Within r2SCAN meta-GGA, KFePt₃O₈ (Cm) is found to have a VB1–VB2 splitting in the spin channel of the VBM of 0.10 eV.

Within r2SCAN meta-GGA, Yb₂Te₄SO₁₄ (P1̄) is found to have a VB1–VB2 splitting in the spin channel of the VBM of 0.03 eV.